Computed values

compound & method & remark & result \\
\hline
orthorhombic Cu2SnTe3(010) deposited on cubic Lu2Sn2O7(110) & r2SCAN+rVV10 & this method failed a lab check: work of separation & work of interfacial separation 0.43 J m-2 \\
monoclinic ZnWO4(010) deposited on orthorhombic MgNb2O6(010) & r2SCAN+rVV10 & - & work of interfacial separation 1.85 J m-2; minimum atom–atom distance between film and substrate 2.07 Å; interface dipole -0.414 eV \\
hexagonal Ti5Si3(0001) deposited on hexagonal Ru(0001) & r2SCAN+rVV10 & - & work of interfacial separation 5.09 J m-2; minimum atom–atom distance between film and substrate 2.43 Å; Φ(film) − Φ(substrate) -0.703 eV \\